With rev-vdW-DF2, we obtain for a sheet of BiIn2SbTe6 (Pm) (2 ML) (remark: doubtful) a surface electron affinity χ of 4.9 eV.
With r2SCAN, we obtain for a (001) slab of Ca2InRhO6 (P2_1/c) (O-terminated, with Ca2O beneath, from the bulk band edges) a surface electron affinity χ of 4.0 eV.
Calculations on the (20-1) surface of Al4SiO8 (C2/m) (ending in O over Al, from the bulk band edges) with r2SCAN yield a surface electron affinity χ of 3.9 eV.
With r²SCAN+D3(BJ), we obtain for a (100) slab of IrSbS (Pca2_1) (12.1 Å slab) a surface electron affinity χ of 4.7 eV.
With HSE06, we obtain for a (100) slab of Ba4In2Te2S5 (P4/mbm) (terminated by Ba (out of BaS2), with Te, 2 S (out of BaS2) and Ba2In2S beneath, from the bulk band edges) a surface electron affinity χ of 1.2 eV.
With LDA, we obtain for a sheet of YBr3 (R-3) (2 layers) a surface electron affinity χ of 3.8 eV.
Calculations on a (100) slab of NaLi2AgI4 (I-42m) (16.5 Å slab) with LDA yield a surface electron affinity χ of 3.4 eV.
Calculations on V_I^{0} (next to 1 Ge and 2 Sr) in a sheet of SrGe2I6 (27-atom simulation cell) with PBEsol (remark: doubtful) yield an electron affinity χ of 4.0 eV.
Calculations on a (100) slab of AlCr5Se8 (F-43m) (terminated by a half-occupied layer of Cr, with 2 Se beneath, from the bulk band edges) with r2SCAN yield a surface electron affinity χ of 4.5 eV.
With HSE06, we obtain for a (001) slab of Sr2Cu(PO4)2 (C2/m) (O-terminated, with O and Sr beneath, from the bulk band edges) a surface electron affinity χ of 3.2 eV.
With r2SCAN, we obtain for a (0001) slab of BaGa(BO3)F2 (P6_3/m) (GaBO3-terminated, with F beneath, from the bulk band edges) a surface electron affinity χ of 1.7 eV.
With HSE06, we obtain for the (100) surface of RaBe2P2 (I4/mmm) (11.3 Å film) a surface electron affinity χ of 3.2 eV.
With HSE06, we obtain for a (01-11) slab of Mg3BiSb (P3m1) (Bi-terminated, with Mg beneath, from the bulk band edges) a surface electron affinity χ of 4.3 eV.
Calculations on a (100) slab of C17H9Cl2NO3Pb (P-1) (Cl-terminated, with H beneath, from the bulk band edges) with r²SCAN+rVV10 yield a surface electron affinity χ of 4.3 eV.
Calculations on a (110) slab of Ba3Zn6Si4TeO20 (C2/m) (O-terminated, with Zn (out of ZnO) and O beneath, from the bulk band edges) with r2SCAN yield a surface electron affinity χ of 3.1 eV.
With r2SCAN, we obtain for the (100) surface of Mg30CdZnO32 (P4/mmm) (ending in Mg8O8 over Mg8O8 and Mg8O8, from the bulk band edges) a surface electron affinity χ of 0.4 eV.